Computed values

According to r2SCAN+U+rVV10, monoclinic Ni(NH₃)₆(I₃)₂ [C2/c] has a Ni 3d PDOS per atom integrated over occupied states of 8.3, a centre of gravity of the occupied Ni 3d states with respect to the top of the valence band of -2.47 eV, a N 2p PDOS per atom integrated over occupied states of 4.3, a centre of gravity of the occupied N 2p states with respect to the top of the valence band of -5.77 eV, a H 1s PDOS per atom integrated over occupied states of 0.5 and a centre of gravity of the occupied H 1s states with respect to the top of the valence band of -7.05 eV.
According to r2SCAN+rVV10, Ir substituting for Co in AuCoS2 [P63/mmc] (1 in 8) has a substitutional energy of 0.37 eV.
According to r²SCAN, K3Cr11S18 [C2/m] has an effective mass of electrons along the crystallographic b axis of 3.1 mₑ, an effective mass of electrons at an angle of 12° to the crystallographic c axis of 4.2 mₑ and an electron mass in a direction 12° away from the perpendicular to the b–c plane of 6.4 mₑ.
At the r²SCAN level, orthorhombic Zr₂B₃ [Cmcm] shows a magnetic moment of 0.00 μ_B/atom.
At the r²SCAN level, monoclinic Pd₅AgAu₁₂ [C2/m] shows an ωp of 6.72 eV, a square root of the mean-square Fermi velocity of 9.82 ×10⁵ m/s, a ρλ of 11.0 ×10⁻¹⁶ Ω m², a ħω_p,min of 6.49 eV, a maximum plasma frequency of 6.87 eV and a best-axis ρλ of 10.7 ×10⁻¹⁶ Ω m².
At the LAK level, Co3S4 [Fd-3m] shows an a of 9.680 Å. Measurements on Co3S4 (Fd-3m) find a = 9.38 Å (D7_2).
According to r²SCAN, monoclinic Ba₂Cu(BO₃)₂ [C2/m] has a conduction-band density-of-states effective mass of 15 mₑ, an electron effective density of states (Nc) at 300 K of 1.5e+21 cm⁻³, an energy offset of the next same-spin conduction band of 2.55 eV, a hole effective mass mh* of 8.0 mₑ, a mh* (DOS) of 17 mₑ and an effective density of states in the valence band at 300 K of 1.8e+21 cm⁻³.
According to r2SCAN+rVV10, trigonal KBaYBr₆ [P3̄1c] has an electron band mass of 3.40 mₑ.
According to r2SCAN with HSE06 band edges, a selenium monovacancy in rhombohedral MgZnSeS [R3m] has a zero-phonon line for electron capture in charge state +1 of 1.64 eV, a Franck-Condon shift dFC for capture of an electron by a center of charge +1 of 1.21 eV, an average phonon energy for electron capture in charge state +1 of 13 meV, a Huang–Rhys factor (lower bound) for electron capture in the +1 charge state of 93.5 and a classical barrier for electron capture by multiphonon emission at a center of charge +1 of 0.04 eV.
According to r2SCAN + spin-orbit coupling, triclinic NaTlP₂O₇ [P1̄] has a valence-band spin splitting of 0.00 meV, a linear-in-k valence-band spin-splitting parameter of 0.00 eV Å, a spin-splitting energy ΔE (CB) of 0.00 meV and a conduction-band spin-splitting constant α of 0.00 eV Å.
At the r²SCAN level, tetragonal Sc₂Pd₉Sb [P4/mmm] shows a Re(ε) at 633 nm of 8.4 and an imaginary part of the relative permittivity at 633 nm of 28.
According to r2SCAN shifted to the HSE06 gap + spin-orbit coupling, tetragonal Rb₂Ca₂BiP [P4mm] has a refractive index n (λ → ∞) of 2.50, an electronic contribution to the dielectric constant of 6.25, a n at 589 nm of 3.08, an optical anisotropy Δn in the long-wavelength limit of 0.004, a birefringence Δn at 589 nm of 0.232 and a threshold energy for direct absorption of 1 per micrometer of 1.59 eV.
At the r2SCAN+U level, trigonal MgNiCoF₆ [P3̄1c] (at 300 K) shows an a-axis phonon thermal conductivity κph of 8.6 W m⁻¹ K⁻¹, a lattice thermal conductivity κl in the b direction of 8.6 W m⁻¹ K⁻¹ and a LTC along the c-axis of 7.5 W m⁻¹ K⁻¹.
At the r2SCAN+rVV10 level, cubic Sc₂O₃ (110) covered by cubic Cu (110) (remark: this method failed a lab check: work of separation) shows a W_sep of 1.58 J/m².
According to r²SCAN, rhombohedral LaPd₂Sb [R3̄m] has a width of the photon-energy range with hyperbolic dispersion of 0.00 eV and an average imaginary part of the interband relative permittivity (800–2500 nm) of 23.
At the r2SCAN+U+rVV10 level, monoclinic Cu₇RuV₈O₃₂ [C2/m] shows a modulus of rigidity of 54 GPa and a modulus of elasticity of 139 GPa.
According to PBEsol, rhombohedral Hf₂GaSi₃ [R3̄m] (on the lattice of Hf2GaAl3) has a ρ × λ parallel to the c axis of 13.47 10⁻¹⁶ Ω m².
According to r²SCAN, monoclinic Pt₄AlSi₃ [Pm] has a C_abs/V of a small sphere in water (400–700 nm) of 9.9 μm²/μm³ and a C_abs/V of a small sphere in water (700–1350 nm) of 6.6 μm²/μm³.
At the r²SCAN level, triclinic BiMgMnO₆ [P1̄] shows a VBM offset between the two spin channels of 0.15 eV and an energy separation between the spin-up and spin-down conduction band minima of 1.45 eV.
At the PBEsol level, P substituting for N (site 4 of 4) in Hf2Ti5N7 [R-3m] (4.76% P) shows an electronic density of states near the Fermi level (within about 0.4 eV) of 0.391 states/eV per atom.
At the r2SCAN shifted to the HSE06 gap level, orthorhombic Ga(SeH)Se [Pna2₁] shows a refractive index n along [100] at λ = 589 nm of 2.49, an index of refraction for b-polarized light (589 nm) of 2.47 and a refractive index nc at 589 nm of 2.48.
According to r2SCAN+rVV10, the 121Sb Mössbauer parameters of orthorhombic La₇SbP₅ [Cmcm] has an isomer shift (IS) at the Sb site relative to InSb of 1.14 mm/s, a Sb quadrupole interaction eQV_zz of 3.75 mm/s, a Vzz(Sb) of -8.56 ×10²¹ V/m² and a quadrupole asymmetry parameter for antimony of 0.65.
According to r2SCAN+rVV10, monoclinic La₄SnAsTe₂ [P2/m] has a perceptual lightness L* of 64, a CIELAB a* of -3, a CIELAB yellow-blue coordinate b* of -2 and a colour coordinate C* (CIELAB) of 4.
At the r2SCAN+rVV10 level, Im-3m Fe(100) on Pm-3m TmIn3(100) shows a W_sep of 2.35 J/m², a shortest nearest-neighbour distance across the interface of 2.67 Å and a work function of Fe minus that of TmIn₃ of -0.481 eV.